Calculated properties

1. FeSb₂Se₄ (space group C2/m, monoclinic): r2SCAN+rVV10 net moment per formula unit 0.00 μB
2. V₃S₄Se₂ (space group P3m1, trigonal): optB86b-vdW (remark: other calculations of this phase find no net moment) magnetic moment 2.58 μB per formula unit